AgMn2InTe4 [I-42m]; r²SCAN+SOC; net spin moment: 0.00 μ_B/atom
MoAlB4 [P6/mmm], uniaxial strain ∥ [1-100]: -2.4%, transverse dimensions constant; PET-OMat-S (machine-learned potential); lowest q = 0 optical phonon frequency ν_opt (minus sign if imaginary): 148.7 cm^-1
CaTi2SnO6 [Amm2], at 300 K; r²SCAN; phonon thermal conductivity (κ_ph): 5.2 W/(m·K); isotopically pure κ_ph: 5.3 W/(m·K); lattice thermal conductivity at a grain size of 100 nm: 3.9 W/(m·K); lattice component of thermal diffusivity: 2.1 mm²/s; C_V/V: 2.52 MJ/(m³ K); mode-heat-capacity-weighted average anharmonic linewidth as a percentage of frequency: 2.5
V6WPd [Cmmm]; HSE; N(E) within ~0.4 eV of E_F: 0.615 states/eV per atom
PbBiIO6 [P312]; r²SCAN shifted to the HSE06 gap; threshold energy for direct absorption of 1 per micrometer: 3.24 eV; computed optical absorption onset relative to E_g: 0.22 eV; threshold energy for direct absorption of 10 per micrometer: 3.64 eV; absorption coefficient at 589 nm from direct transitions: 0.00 per μm; η_max of an ideal 0.5 μm thick solar cell (direct transitions only): 2.3 %
BaGe2As2 [P42mc], O on As's site; r²SCAN+rVV10 with HSE06 band edges; ZPL of the conduction-band-to-defect transition (initial charge state 0): 0.51 eV; reorganization energy for electron capture by the q = 0 defect: 0.23 eV; ⟨ħω⟩ (e⁻ capture, initial q = 0): 24 meV; classical ΔE_b for nonradiative electron capture at charge 0: 0.09 eV; PL peak position for radiative electron capture by the 0 charge state: 0.29 eV; PL FWHM (300 K, electron capture, initial charge 0): 0.26 eV
Hf3Si [Pm-3m]; r²SCAN; plasma energy: 4.33 eV; root-mean-square Fermi velocity: 4.91 ×10⁵ m/s; figure of merit ρ_0λ: 13.1 ×10⁻¹⁶ Ω m²
MnSb3(PO4)6 [P1]; r²SCAN+U; single-crystal elastic constant C24: -7.7 GPa; single-crystal elastic constant C25: -6.2 GPa; single-crystal elastic constant C26: -8.4 GPa; single-crystal elastic constant C34: 4.4 GPa; single-crystal elastic constant C35: -2.6 GPa; single-crystal elastic constant C36: -0.5 GPa
PtMoO4 [I-4]; r²SCANh; cell volume per atom: 15.8 Å^3/atom
strontium hydroxide fluoride (Sr(OH)F) [Pmn21]; r²SCAN; enthalpy of formation: -2.78 eV per atom
GaTi3N2 [P63/mmc]; r²SCAN; r2SCAN resistivity of a square wire of width 8 nm at 300 K, including any spin-orbit correction: 92.0 μΩ cm; Drude momentum relaxation time of electrons at 300 K in r2SCAN, with any spin-orbit coupling correction included: 8.4 fs; resistivity due to phonon scattering at 77 K, calculated with Ziman's formula: 5.25 μΩ cm; unscreened plasma frequency (r2SCAN, spin-orbit corrected where applicable): 2.77 eV; temperature coefficient of the phonon-limited resistivity at 300 K (r2SCAN, with any spin-orbit correction): 0.463 % per K; resistivity anisotropy ρ_max/ρ_min (r2SCAN, with any spin-orbit correction): 1.10
Cs3AuCl2 [I4/mmm]; DD-RSH-CAM; computed energy band gap: 4.54 eV
Mg9AgIn2 [P4/mmm]; r²SCAN; PDOS(E_F) of silver 4d orbitals per eV per atom of Ag: 0.036; PDOS(E_F) of indium 5s orbitals per eV per atom of In: 0.061; PDOS(E_F) of indium 5p orbitals per eV per atom of In: 0.63
Ni9IrGa2 [P4/mmm]; r²SCAN; plasma energy: 4.15 eV; root-mean-square Fermi velocity: 2.80 ×10⁵ m/s; figure of merit ρ_0λ: 10.7 ×10⁻¹⁶ Ω m²; minimum plasma frequency: 3.97 eV; largest intraband plasma frequency: 4.24 eV; ρλ product along the best axis: 9.85 ×10⁻¹⁶ Ω m²
Cd2Hg2ZnS5 [F222], substitutional Li impurity at the Hg site (LiHg), 1 of 6 replaced; MACE-MPA-0+D3(BJ) (machine-learned potential); substitution energy E_sub: -1.63 eV
Co(NH3)2Cl2 [C2/m]; r²SCAN+U+rVV10; hole effective mass along b: 3.4 m_0; m*_h,∥c: 4.6 m_0; hole effective mass along a*: 33 m_0